With r2SCAN, we obtain for hexagonal ordered Hf0.25Ti0.75 (#194) a root-mean-square band velocity at E_F of 3.30 10⁵ m/s, a plasma frequency along the a axis of 3.60 eV, an ω_p,b of 3.60 eV and a plasma frequency along the c axis of 3.60 eV.
With r2SCAN, we obtain for Cu3GeS4 (I-42m) a root-mean-square band velocity at E_F of 3.07 10⁵ m/s, a plasma frequency along the a axis of 2.92 eV, an ω_p,b of 2.92 eV and a plasma frequency along the c axis of 2.86 eV.
Calculations on tetragonal Ta-Co-Al compound TaCo2Al5 (#139) with r2SCAN yield a root-mean-square band velocity at E_F of 3.61 10⁵ m/s, a plasma frequency along the a axis of 1.74 eV, an ω_p,b of 1.74 eV and a plasma frequency along the c axis of 2.00 eV.